First-principles data

LaRu [P63/mmc]
functional: DFT (r2SCAN)
density: 7.811 g/cm³
mean distance to the nearest neighbour: 2.758 Å
lattice constant a: 4.933 Å
lattice constant c: 4.841 Å
mean distance from the Ru site to its 8 nearest neighbours: 2.926 Å